* CsCrF4 in P-62m: DFT (PBE) (remark: other calculations of this phase find no net moment) net magnetic moment 3.0 μB per formula unit
* yttrium scandium zirconium phosphide Y2Sc2ZrP3 in P-1: r²SCAN+rVV10 net magnetic moment 0.02 μB per formula unit
* iron oxide FeO in I4_1md: r²SCAN+U net magnetic moment 0.00 μB per formula unit
* rock salt NiO: DFT (r2SCAN) net magnetic moment 0.00 μB per formula unit
* rubidium chromium fluoride RbCrF6 in R-3: TASK net magnetic moment 1.00 μB per formula unit
* Zr3Pd4Ge2Si2 in Immm: DFT (r2SCAN) net magnetic moment 0.00 μB per formula unit
* lanthanum nickel oxide LaNi7O12 in Im-3: N12 (remark: another spin order may be lower) net magnetic moment 3.57 μB per formula unit
* yttrium actinium fluoride YAcF6 in Pmn2_1: r²SCAN+rVV10 net magnetic moment 0.00 μB per formula unit
* zinc manganese tungsten oxide ZnMnWO6 in P4_2nm: r²SCAN+U net magnetic moment 0.00 μB per formula unit
* calcium vanadium oxide CaV3O6 in P4_2/nmc: r²SCAN+U net magnetic moment 5.0 μB per formula unit
* Lu2Fe4GeSiC2 in Cm: DFT (r2SCAN) net magnetic moment 2.25 μB per formula unit
* intermetallic Zr12In3Bi in Pmmm: DFT (r2SCAN) net magnetic moment 2.44 μB per formula unit
* cobalt palladium germanide Co6PdGe4 in P3m1: vdW-DF2 (remark: another spin order may be lower) net magnetic moment 3.45 μB per formula unit
* intermetallic Mg3In in P6_3/mmc: DFT (r2SCAN) net magnetic moment 0.00 μB per formula unit
* Fe2TeO6 in Cm: r²SCAN+rVV10 net magnetic moment 0.00 μB per formula unit
* NaOH in P4/nmm: rev-vdW-DF2 net magnetic moment 0.00 μB per formula unit